Simulation summary

At the r²SCAN+rVV10 level, the Li (110)–aluminium diboride-structured ScB₂ (101̄1) interface shows a W_sep of 1.92 J m-2, a W_ad (capped at 2γ_metal) of 1.10 J m-2, a contact angle θ of 0 deg and an interface spacing of 1.96 Å.
At the r²SCAN+rVV10 level, V₅Si₃ (110) (I4/mcm)/InGaP₂ (100) (P4̄m2) [zincblende (110)] (remark: this method failed a lab check: work of separation) shows a W_sep of 2.77 J m-2.
At the r²SCAN+rVV10 level, Fm-3m Fe3Si(111) on P-3m1 SrMg2Sb2(0001) (remark: this method failed a lab check: work of separation) shows a W_sep of 2.05 J m-2.
According to r²SCAN+rVV10, Ti₂InN (0001) (P6₃/mmc)/BaTe₃ (100) (P4̄2₁m) (remark: this method failed a lab check: work of separation) has a W_sep of 2.99 J m-2.
According to r²SCAN+rVV10, Ca₃AsN (100) (Pnma)/TlI (001) (Cmcm) has a W_sep of 0.918 J m-2, a minimum atom–atom distance between film and substrate of 2.39 Å and an interfacial dipole energy of -1.25 eV.
According to r²SCAN+rVV10, the TiN (001)–TiSi₂ (001) (C54 type) interface has a W_sep of 2.14 J m-2, a W_ad (capped at 2γ_metal) of 2.14 J m-2 and an interface spacing of 2.30 Å.
At the r²SCAN+rVV10 level, CoSi (111) (P2₁3)/LiRhO₂ (0001) (R3̄m) (remark: this method failed a lab check: work of separation) shows a W_sep of 1.22 J m-2.
According to r²SCAN+rVV10, LaMg₃ (110) (Fm3̄m)/Ca₂Ge (011) (Pnma) (remark: this method failed a lab check: work of separation) has a W_sep of 1.27 J m-2.
At the r²SCAN+rVV10 level, Nb₄O₅ (201) (P4₂/nmc)/TmIn₃ (111) (Pm3̄m) shows a W_sep of 1.75 J m-2, a minimum atom–atom distance between film and substrate of 2.13 Å and a contact potential difference of -0.19 eV.
At the r²SCAN+rVV10 level, LuVO₄ (110) (I4₁/amd)/SnO₂ (100) (P4₂/mnm), coincidence cell 2 shows a W_sep of 2.18 J m-2, a minimum atom–atom distance between film and substrate of 1.91 Å and an interfacial dipole energy of -0.857 eV.
According to r²SCAN+rVV10, the Rh (111)–orthorhombic perovskite-structured LaInO₃ (001) interface (remark: this method failed a lab check: a work of adhesion's change between two substrates) has a W_sep of 1.94 J m-2, a W_ad (capped at 2γ_metal) of 1.94 J m-2 and a contact angle θ of 106 deg.
According to r²SCAN+rVV10, the Ir (001)–Ga₂O₃ (010) (β-gallia type) interface (remark: this method failed a lab check: a work of adhesion's change between two substrates) has a W_sep of 2.48 J m-2, a W_ad (capped at 2γ_metal) of 2.48 J m-2 and a contact angle θ of 108 deg.